Simulation summary

At the r2SCAN meta-GGA level, PtMgTeO₆ (space group #182) shows a conventional cell volume (Z = 2) of 214.6 Å³ and a volume per atom of 11.92 Å³. At the HSE06 hybrid DFT level, ZnHg₂CdTe₄ (space group #82) shows a conventional cell volume of 537.9 Å³ and a number of atoms in the cell of 16. At the r2SCAN meta-GGA level, CuLiS (space group #194) shows a conventional cell volume of 88.68 Å³ and a number of formula units Z of 2. According to PET-OMat-S (machine-learned potential), ordered PbGe₀.₅Sn₀.₅ (space group #156) has a conventional cell volume of 294.0 Å³ and a number of atoms in the cell of 8. At the HSE06 hybrid DFT level, defect chalcopyrite Ga₂ZnTe₄ shows a conventional cell volume of 433.6 Å³ and a number of formula units Z of 2. According to r2SCAN+D3(BJ)-ATM, calcium ferrite-type Sc₂SrO₄ has a conventional cell volume (Z = 4) of 346.3 Å³ and a volume per atom of 12.37 Å³. At the DFT (PBEsol) level, YInSc₂N₄ (space group #65) shows a conventional cell volume (Z = 2) of 197.3 Å³ and a volume per atom of 12.33 Å³. According to DFT (PBEsol), NiSbO₄ (space group #109) has a conventional cell volume (Z = 4) of 251.5 Å³. At the r2SCAN+rVV10 level, W₃TaIn₂O₁₂ (space group #224) shows a conventional cell volume (36 atoms) of 471.6 Å³ and a volume per atom of 13.10 Å³. At the DFT (PBE) level, Al₂Ga₂NP₃ (space group #6) shows a conventional cell volume of 286.7 Å³ and a number of atoms in the cell of 16. According to DFT (PBEsol), Hf2NbC2N (space group Imm2) has a conventional cell volume of 138.9 Å³ and a number of formula units Z of 2. At the r2SCAN meta-GGA level, C54-TiSi₂ shows a conventional cell volume of 335.1 Å³ and a number of formula units Z of 8. According to r2SCAN meta-GGA, Ir₃CoTc₆ (space group #11) has a conventional cell volume of 275.0 Å³ and a number of formula units Z of 2. At the MACE-MPA-0 (machine-learned potential) level, PdCo (space group #12) shows a conventional cell volume (8 atoms) of 107.4 Å³ and a volume per atom of 13.43 Å³. At the DFT (PBE) level, alpha-Sr3P2O8 (space group R-3m) shows a conventional cell volume (hexagonal axes) of 509.9 Å³, a number of formula units Z of 3 and a volume per atom of 13.07 Å³. At the PBE+D3(BJ) level, PtZrS₄ (space group #156) shows a conventional cell volume of 122.2 Å³ and a number of atoms in the cell of 6. At the MACE-MPA-0+D3(BJ) (machine-learned potential) level, Ti₂VHfO₈ (space group #25) shows a conventional cell volume of 120.6 Å³, a number of atoms in the cell of 12 and a volume per atom of 10.05 Å³. At the DFT (PBEsol) level, AlRh₂Mg₂ (space group #127) shows a conventional cell volume (Z = 2) of 162.6 Å³. At the PET-OMAD-S+D3(BJ) (machine-learned potential) level, Rb₂TeS₂ (space group #36) shows a conventional cell volume of 566.0 Å³ and a number of formula units Z of 4. According to DFT (PBE), Ni₃Nb₂Ge (space group #194) has a conventional cell volume (Z = 2) of 162.8 Å³. According to optB86b-vdW, Y2PbSi (space group Amm2) has a conventional cell volume of 200.7 Å³, a number of formula units Z of 2 and a volume per atom of 25.09 Å³. According to r2SCAN+rVV10, YCaSeS (space group #160) has a conventional cell volume (hexagonal axes) of 275.9 Å³ and a number of formula units Z of 3. At the r2SCAN meta-GGA level, Pd₅CaGe₂ (space group #71) shows a conventional cell volume (16 atoms) of 276.6 Å³. At the MACE-MPA-0 (machine-learned potential) level, ZrCuInBi (space group P4/nmm) shows a conventional cell volume (8 atoms) of 172.5 Å³. At the PBE+D3(BJ) level, MgI₂ (space group #166) shows a conventional cell volume (hexagonal axes, 9 atoms) of 302.5 Å³. At the r2SCAN+rVV10 level, 1T-SnSe2 (space group P-3m1) shows a conventional cell volume of 78.99 Å³ and a number of formula units Z of 1. At the r2SCAN meta-GGA level, Rh₂HoSi₂ (space group #139) shows a conventional cell volume of 160.8 Å³ and a number of formula units Z of 2. At the r2SCAN+SOC level, Pd₂Pt (space group #164) shows a conventional cell volume of 45.02 Å³ and a number of atoms in the cell of 3. According to PET-OMat-S+D3(BJ) (machine-learned potential), Ti₂ZrHfSe₈ (space group #21) has a conventional cell volume (24 atoms) of 559.6 Å³ and a volume per atom of 23.32 Å³. At the HSE06 hybrid DFT level, Pt₃ReSc₂Si₄ (space group #115) shows a conventional cell volume of 162.3 Å³, a number of atoms in the cell of 10 and a volume per atom of 16.23 Å³. According to PET-OMAD-S (machine-learned potential), AuSr₂P (space group #225) has a conventional cell volume (16 atoms) of 405.4 Å³ and a volume per atom of 25.34 Å³. According to r2SCAN meta-GGA, RuPaGe (space group #11) has a conventional cell volume of 227.0 Å³ and a number of atoms in the cell of 12.